First-principles data

IrPt2AgO6 (iridium platinum silver oxide) (R3, rhombohedral) was studied in HISS+SOC, where its cell volume V (hexagonal axes, Z = 3) equals 339.1 Å³.

Within r²SCAN, PaThCN (P4/mmm, tetragonal) is found to have a cell volume V of 68.12 Å³ and a number of formula units Z of 1.